Calculated properties

formula & functional & remark & highest optical phonon frequency at Γ [1/cm] \\
\hline
2H delafossite AuAlO$_2$ & r2SCAN meta-GGA & without LO-TO splitting & 797 \\